## Mg<sub>2</sub>OS (Pmmn)
r2SCAN results
electron Frohlich coupling: 1.97
electron polaron binding: 117 meV
electron polaron mass: 0.75 m_e
hole Frohlich coupling: 3.46
hole polaron binding: 213 meV
mean longitudinal polar phonon: 58 meV